First-principles data

lithium dihydrogen phosphite (LiH2PO3) in Pna2_1 by r2SCAN → Fröhlich polaron coupling constant for holes 11.6, average longitudinal optical (LO) phonon energy 77 meV
Ce(AsO4)F in Pnma by r2SCAN → Fröhlich polaron coupling constant for holes 4.54, binding energy of the hole polaron 287 meV, polaron-renormalised hole mass 10 mₑ, average longitudinal optical (LO) phonon energy 59 meV